Computed values

Y2GaS (yttrium gallium sulfide) in Cmcm, temperature: 300, mass of: Ga, mass: 27.0 | Boltzmann equation in r²SCAN, with Ga's mass set to 27 (remark: without scattering by electrons; metallic, and in good metals electrons carry most of the heat; the lattice part leaves out scattering by electrons, so may be too high) | mean lattice thermal conductivity at 300 K by the Boltzmann equation in r2SCAN, with one element's mass changed: 11.54 W/(m K) | lattice thermal conductivity in its best direction at 300 K by the Boltzmann equation in r2SCAN, with one element's mass changed: 13.58 W/(m K) | lattice thermal conductivity in its worst direction at 300 K by the Boltzmann equation in r2SCAN, with one element's mass changed: 8.98 W/(m K) | ratio of the best direction's lattice thermal conductivity to the worst's at 300 K by the Boltzmann equation in r2SCAN, with one element's mass changed: 1.51 | mean lattice thermal conductivity with one isotope of each element at 300 K by the Boltzmann equation in r2SCAN, with one element's mass changed: 11.57 W/(m K) | lattice thermal conductivity along a at 300 K by the Boltzmann equation in r2SCAN, with one element's mass changed: 12.05 W/(m K)